DFT results

[MACE-MPA-0 (machine-learned potential)] SnU in R-3m: conventional cell volume (hexagonal axes) = 143.2 Å³, number of formula units Z = 3
[PBEsol] CdPb3Se3Te in R3m: unit cell volume (hexagonal axes, 24 atoms) = 738.8 Å³
[PET-MAD-S 1.6 (machine-learned potential)] PtRuTiHfSb2 in Cc: volume of the conventional unit cell (24 atoms) = 484.5 Å³
[r2SCAN] RbAuS in Cmcm: volume of the conventional unit cell (Z = 4) = 363.3 Å³, volume per atom = 30.27 Å³
[r²SCAN+U+rVV10] chromium orthovanadate in Cc: cell volume V = 237.4 Å³, number of formula units Z = 4
[SCAN+rVV10] YLaK2O4 in P2/m: unit cell volume (8 atoms) = 136.2 Å³, volume per atom = 17.03 Å³
[PBE] Ni2Sc3Li3Ge3 in P3m1: volume of the unit cell = 164.9 Å³, number of formula units Z = 1
[MACE-MPA-0 (machine-learned potential)] nickel in Fm-3m: volume of the unit cell = 43.66 Å³, number of atoms in the cell = 4
[PET-OMat-S (machine-learned potential)] MoW2N3 in P1: cell volume (6 atoms) = 61.77 Å³
[WC] PdRh in I41/amd: volume of the unit cell = 113.4 Å³, number of atoms in the cell = 8
[r2SCAN] In2O3 in Pbcn: cell volume = 246.8 Å³, number of atoms in the cell = 20
[rVV10] C14H10Sb4 in P-1 (remark: doubtful: the k-mesh, or the interpolation on it, may be too coarse): conventional cell volume (28 atoms) = 363.5 Å³